{"formula": "tetragonal W8Mo intermetallic", "sg": "I4/mmm, tetragonal", "xc": "r2SCAN", "E_hull [meV per atom]": 8, "atomization energy per atom [eV per atom]": 7.70, "electronic DOS g(EF) [per eV per atom]": 0.39, "unrenormalized Sommerfeld coefficient γ0 [mJ/(mol K²)]": 8.28, "theoretical density [g/cm^3]": 18.19, "SOC-corrected formation energy [eV per atom]": 0.011}
{"formula": "TiMoB3", "sg": "Cmcm", "xc": "r2SCAN", "E_hull [meV per atom]": 16, "atomization energy per atom [eV per atom]": 6.64, "electronic DOS g(EF) [per eV per atom]": 0.30, "unrenormalized Sommerfeld coefficient γ0 [mJ/(mol K²)]": 3.50, "theoretical density [g/cm^3]": 6.36}
{"formula": "tetragonal Sc5IrCu4 intermetallic", "sg": "P4/mmm, tetragonal", "xc": "r2SCAN", "E_hull [meV per atom]": 20, "atomization energy per atom [eV per atom]": 4.73, "electronic DOS g(EF) [per eV per atom]": 0.60, "unrenormalized Sommerfeld coefficient γ0 [mJ/(mol K²)]": 14.1, "theoretical density [g/cm^3]": 6.61, "SOC-corrected formation energy [eV per atom]": -0.439}
{"formula": "orthorhombic Rh5Pd intermetallic", "sg": "Cmmm, orthorhombic", "xc": "r2SCAN", "E_hull [meV per atom]": 57, "atomization energy per atom [eV per atom]": 5.16, "electronic DOS g(EF) [per eV per atom]": 1.45, "unrenormalized Sommerfeld coefficient γ0 [mJ/(mol K²)]": 20.58, "theoretical density [g/cm^3]": 12.35}
{"formula": "rhombohedral SrAg9Bi2 intermetallic", "sg": "R-3m, rhombohedral", "xc": "r2SCAN", "E_hull [meV per atom]": 106, "atomization energy per atom [eV per atom]": 2.76, "electronic DOS g(EF) [per eV per atom]": 0.44, "unrenormalized Sommerfeld coefficient γ0 [mJ/(mol K²)]": 12.5, "theoretical density [g/cm^3]": 9.53, "SOC-corrected formation energy [eV per atom]": -0.067}
{"formula": "rhombohedral europium tin bromide Eu2SnBr6", "sg": "R-3m, rhombohedral", "xc": "r²SCAN+rVV10", "E_hull [meV per atom]": 61, "atomization energy per atom [eV per atom]": 3.67, "electronic DOS g(EF) [per eV per atom]": 0.15, "unrenormalized Sommerfeld coefficient γ0 [mJ/(mol K²)]": 3.15, "theoretical density [g/cm^3]": 4.78, "SOC-corrected formation energy [eV per atom]": -1.760}
{"formula": "tetragonal Ti4TaBi2 intermetallic", "sg": "I4/mcm, tetragonal", "xc": "r2SCAN", "E_hull [meV per atom]": 137, "atomization energy per atom [eV per atom]": 4.54, "electronic DOS g(EF) [per eV per atom]": 0.72, "unrenormalized Sommerfeld coefficient γ0 [mJ/(mol K²)]": 11.90, "theoretical density [g/cm^3]": 8.77, "SOC-corrected formation energy [eV per atom]": -0.059}
{"formula": "Pd8AgZn2", "sg": "C2/m", "xc": "r2SCAN", "E_hull [meV per atom]": 13, "atomization energy per atom [eV per atom]": 3.78, "electronic DOS g(EF) [per eV per atom]": 0.61, "unrenormalized Sommerfeld coefficient γ0 [mJ/(mol K²)]": 15.8, "theoretical density [g/cm^3]": 11.1}
{"formula": "tetragonal Sr2Mg4InSn3 intermetallic", "sg": "P-4m2, tetragonal", "xc": "r2SCAN", "E_hull [meV per atom]": 23, "atomization energy per atom [eV per atom]": 2.74, "electronic DOS g(EF) [per eV per atom]": 0.22, "unrenormalized Sommerfeld coefficient γ0 [mJ/(mol K²)]": 5.1, "theoretical density [g/cm^3]": 4.44, "SOC-corrected formation energy [eV per atom]": -0.482}
{"formula": "orthorhombic YHfCu intermetallic", "sg": "Cmcm, orthorhombic", "xc": "r2SCAN", "E_hull [meV per atom]": 60, "atomization energy per atom [eV per atom]": 4.89, "electronic DOS g(EF) [per eV per atom]": 0.66, "unrenormalized Sommerfeld coefficient γ0 [mJ/(mol K²)]": 4.68, "theoretical density [g/cm^3]": 8.57, "SOC-corrected formation energy [eV per atom]": -0.103}
{"formula": "cubic ScPdPtIn intermetallic", "sg": "F-43m, cubic", "xc": "r2SCAN", "E_hull [meV per atom]": 0.0, "atomization energy per atom [eV per atom]": 5.03, "electronic DOS g(EF) [per eV per atom]": 0.45, "unrenormalized Sommerfeld coefficient γ0 [mJ/(mol K²)]": 4.24, "theoretical density [g/cm^3]": 10.98, "SOC-corrected formation energy [eV per atom]": -0.960}
{"formula": "VCrNi6", "sg": "Pmm2", "xc": "r2SCAN", "E_hull [meV per atom]": 24, "atomization energy per atom [eV per atom]": 4.60, "electronic DOS g(EF) [per eV per atom]": 0.87, "unrenormalized Sommerfeld coefficient γ0 [mJ/(mol K²)]": 16.40, "theoretical density [g/cm^3]": 8.68}
{"formula": "tetragonal V3Au2 intermetallic", "sg": "I4/mmm, tetragonal", "xc": "r2SCAN", "E_hull [meV per atom]": 16, "atomization energy per atom [eV per atom]": 4.29, "electronic DOS g(EF) [per eV per atom]": 0.68, "unrenormalized Sommerfeld coefficient γ0 [mJ/(mol K²)]": 8.00, "theoretical density [g/cm^3]": 11.96, "SOC-corrected formation energy [eV per atom]": -0.138}
{"formula": "orthorhombic Sr3Ga3Al2 intermetallic", "sg": "Pnma, orthorhombic", "xc": "r2SCAN", "E_hull [meV per atom]": 35, "atomization energy per atom [eV per atom]": 3.08, "electronic DOS g(EF) [per eV per atom]": 0.42, "unrenormalized Sommerfeld coefficient γ0 [mJ/(mol K²)]": 7.92, "theoretical density [g/cm^3]": 4.15}
{"formula": "tetragonal La5PtAg4 intermetallic", "sg": "P4/mmm, tetragonal", "xc": "r2SCAN", "E_hull [meV per atom]": 37, "atomization energy per atom [eV per atom]": 4.12, "electronic DOS g(EF) [per eV per atom]": 0.84, "unrenormalized Sommerfeld coefficient γ0 [mJ/(mol K²)]": 19.9, "theoretical density [g/cm^3]": 8.10, "SOC-corrected formation energy [eV per atom]": -0.436}
{"formula": "tetragonal potassium silver fluoride KAg2F6", "sg": "P4/mmm, tetragonal", "xc": "r2SCAN", "E_hull [meV per atom]": 36, "atomization energy per atom [eV per atom]": 3.01, "electronic DOS g(EF) [per eV per atom]": 0.29, "unrenormalized Sommerfeld coefficient γ0 [mJ/(mol K²)]": 6.21, "theoretical density [g/cm^3]": 4.15}